When TiNbS4 (titanium niobium sulfide) (space group Cmmm, no. 65) is calculated with SevenNet-l3i5 (machine-learned potential), the unit-cell volume is 243.6 Å³ and the number of atoms in the cell is 12.
We ran GFN1-xTB (tight binding) on SnSi3 (tin silicide) (space group P2/m, no. 10) and found that its conventional cell volume is 192.4 Å³, its number of formula units Z is 2 and its volume per atom is 24.06 Å³.
When sodium hexasulfide (space group Imm2, no. 44) is calculated with DFT (PBEsol), the cell volume is 179.1 Å³ and the number of formula units Z is 2.
When BaCaW2O8 (barium calcium tungsten oxide) (space group I-4, no. 82) is calculated with DFT-LDA, the unit cell volume is 336.8 Å³, the number of atoms in the cell is 24 and the volume per atom is 14.03 Å³.
When ZrCo2Si4 (zirconium cobalt silicide) (space group Cmcm, no. 63) is calculated with DFT (PBE), the cell volume V (Z = 4) is 389.8 Å³.
When defect chalcopyrite magnesium gallium selenide is calculated with r²SCAN+rVV10, the conventional cell volume is 351.1 Å³ and the number of atoms in the cell is 14.
When NiSi2Sb (space group P21/m) is calculated with r²SCAN+rVV10, the unit cell volume (Z = 20) is 1418 Å³.
We ran LC-ωPBE on NaBaCoH6 (sodium barium cobalt hydride) (space group F-43m, no. 216) and found that its unit-cell volume is 430.5 Å³, its number of formula units Z is 4 and its volume per atom is 11.96 Å³.
When magnesium silicon arsenide (space group Pna2_1, no. 33) is calculated with r²SCAN-L, the unit-cell volume is 375.0 Å³ and the number of atoms in the cell is 16.
We ran DFT (PBEsol) on hafnium mononitride (space group P6_3/mmc, no. 194) and found that its volume of the conventional unit cell is 45.34 Å³ and its number of formula units Z is 2.
We ran vdW-DF-C09 on zinc(II) oxide (space group P6_3/mmc, no. 194) (remark: doubtful: it relaxed to a cell whose proportions differ from the given one's by over 8%) and found that its cell volume V is 50.36 Å³ and its number of formula units Z is 2.
When NaLuBi2O6 (sodium lutetium bismuth oxide) (space group R3, no. 146) is calculated with r²SCAN+D3(BJ)-ATM, the unit cell volume (hexagonal axes, 30 atoms) is 436.0 Å³.
We ran r2SCAN meta-GGA on Ga3InPSb3 (space group Amm2, no. 38) and found that its volume of the unit cell (16 atoms) is 448.0 Å³.
When fcc scandium dihydride is calculated with DFT (PBEsol), the cell volume V is 105.7 Å³, the number of atoms in the cell is 12 and the volume per atom is 8.809 Å³.
We ran PET-MAD-S 1.6 (machine-learned potential) on Ge2Sb2Se5 (space group Cm, no. 8) and found that its volume of the conventional unit cell (Z = 2) is 493.5 Å³.
We ran DFT (PBE) on cadmium metavanadate (space group Fm-3m, no. 225) and found that its unit cell volume (36 atoms) is 415.3 Å³.
We ran SevenNet-0 (machine-learned potential) on ScTiN2 (scandium titanium nitride) (space group P4/mmm, no. 123) and found that its volume of the unit cell (12 atoms) is 127.2 Å³ and its volume per atom is 10.60 Å³.
We ran rVV10 on Pt2GeO6 (space group C2/m, no. 12) and found that its volume of the unit cell is 216.4 Å³ and its number of formula units Z is 2.
When Mg2H2O3 (space group P-3m1, no. 164) is calculated with SevenNet-0+D3(BJ) (machine-learned potential), the unit cell volume is 60.03 Å³, the number of atoms in the cell is 7 and the volume per atom is 8.576 Å³.
When the Nb-V-W compound Nb6VW (space group Amm2, no. 38) is calculated with r2SCAN meta-GGA, the unit cell volume is 276.6 Å³ and the number of atoms in the cell is 16.
We ran r2SCAN meta-GGA on V3GaC2 (vanadium gallium carbide) (space group P6_3/mmc, no. 194) and found that its unit-cell volume (12 atoms) is 129.8 Å³.
We ran r2SCAN meta-GGA on HgGa2O4 (mercury gallium oxide) (space group Fd-3m, no. 227) and found that its cell volume is 656.9 Å³ and its number of atoms in the cell is 56.
We ran MACE-MPA-0 (machine-learned potential) on Cd2TeSe (space group P-4m2, no. 115) and found that its cell volume V is 133.4 Å³ and its number of formula units Z is 1.
When Co3Ni2Ag (space group P-6m2) is calculated with r2SCAN meta-GGA, the cell volume is 70.87 Å³, the number of atoms in the cell is 6 and the volume per atom is 11.81 Å³.